First-principles data

[r2SCAN+rVV10] C11H15ClN2O3S (P-1): E_form = -0.3 eV atom⁻¹
[RPA@r2SCAN] NbOsAs (F-43m): E_form = -0.3 eV atom⁻¹
[DFT-PBEsol] MoRh (P4/mmm): E_form = -0.2 eV atom⁻¹
[DFT-r2SCAN] NiVTe2 (P-3m1): E_form = -0.3 eV atom⁻¹
[DFT-r2SCAN] Ba2Mg12Ge7 (P-3): E_form = -0.4 eV atom⁻¹
[DFT-r2SCAN] Li3Y3VS8 (R-3m): E_form = -1.8 eV atom⁻¹
[DFT-r2SCAN] Sc3NiGa3Ge2 (P-62m): E_form = -0.7 eV atom⁻¹
[SevenNet-l3i5 (machine-learned potential)] BaMg2S3 (Immm): E_form = -1.6 eV atom⁻¹
[RPA@r2SCAN] Ti2CrRuN4 (P-6m2): E_form = -0.6 eV atom⁻¹
[DFT-r2SCAN] Ba2Ir3InSn4 (P-4m2): E_form = -0.4 eV atom⁻¹
[DFT-r2SCAN] NbWMn6 (P4/mmm): E_form = 0.1 eV atom⁻¹
[r2SCAN+rVV10] Hf0.762Ti0.238Te2 (P-3m1), configurationally random alloy: E_form = -0.9 eV atom⁻¹